First-principles data

Q: What does GGA-PBEsol give for Ga2Zn2Y (space group I4/mmm)?
A: The cell volume V is 175.8 Å³ and the number of formula units Z is 2.

Q: What does r2SCAN+rVV10 give for germanium ditelluride (space group I-42d)?
A: The cell volume V (Z = 4) is 406.1 Å³.

Q: What does Stillinger-Weber (force field) give for Hg5S4Se (space group Imm2)?
A: The cell volume V is 513.6 Å³ and the number of formula units Z is 2.

Task: estimate the OFR2 result for Au3PdZr2 (space group P4mm).
Answer: cell volume V (Z = 1) 107.8 Å³

Q: What does vdW-DF-cx give for AgLiCl2 (space group R3m)?
A: The cell volume V (hexagonal axes) is 286.6 Å³, the number of formula units Z is 3 and the volume per atom is 23.89 Å³.

Q: What does PET-OMat-S (machine-learned potential) give for PtNiZr4Ge2Si2 (space group Cm)?
A: The cell volume V (Z = 2) is 342.7 Å³.

Q: What does r2SCAN+rVV10 give for Ag2TlKSe2 (space group P21/m)?
A: The cell volume V is 290.8 Å³, the number of formula units Z is 2 and the volume per atom is 24.23 Å³.

Q: What does r²SCAN give for SnPdEr (space group P-62m)?
A: The cell volume V is 190.3 Å³ and the number of atoms in the cell is 9.

Task: estimate the PET-OMat-S (machine-learned potential) result for PdFe3 (space group Immm).
Answer: cell volume V (Z = 2) 103.2 Å³

Task: estimate the r2SCAN+D3(BJ) result for CrS2 (space group R3m).
Answer: cell volume V (hexagonal axes, Z = 3) 144.4 Å³

Q: What does r²SCAN give for B2 RuAl (space group Pm-3m)?
A: The cell volume V is 26.54 Å³, the number of formula units Z is 1 and the volume per atom is 13.27 Å³.

Q: What does PET-OMAD-S (machine-learned potential) give for MoRe2TaP4 (space group P3m1)?
A: The cell volume V (8 atoms) is 114.6 Å³ and the volume per atom is 14.32 Å³.